Computed values

Task: estimate the rVV10 result for BTe (R-3m).
Answer: frequency of the lowest Γ-point optical mode (negative values denote imaginary frequencies) 92.14 cm^-1, average κ_L at 300 K 40.46 W/(m·K), κ_lat ⊥ c at 300 K 59.49 W/(m·K) and directionally averaged lattice thermal conductivity at 300 K without isotope scattering 62.47 W/(m·K)

Task: estimate the N12 result for PbCdSn2Se4 (Pmmm, #47) (under +1.12% shear between [100] and [010]).
Answer: frequency of the lowest Γ-point optical mode (negative values denote imaginary frequencies) -56.31 cm^-1

Task: estimate the HSE06 result for C15 HfCr2.
Answer: frequency of the lowest Γ-point optical mode (negative values denote imaginary frequencies) 171.8 cm^-1

Q: What does r²SCAN give for TiNb5 (Cmmm, #65)?
A: The frequency of the lowest Γ-point optical mode (negative values denote imaginary frequencies) is 88.80 cm^-1.